First-principles data

r2SCAN run on Zr2GeN4 (space group #65) finished: density = 5.93 g/cm³, energy above competing phases = 44 meV/atom, cohesive energy = 6.13 eV/atom, states at Fermi level = 0.08 per eV per atom